First-principles data

1. BiK2Rb4Sb (P-6m2): r2SCAN+rVV10 shifted to the HSE06 gap calculated absorption onset relative to the band gap 0.22 eV, direct absorption onset at α = 10 μm⁻¹ 1.80 eV, absorption coefficient at 589 nm from direct transitions 32 per μm, ideal PCE at 0.5 μm absorber thickness (direct transitions only) 15.9 %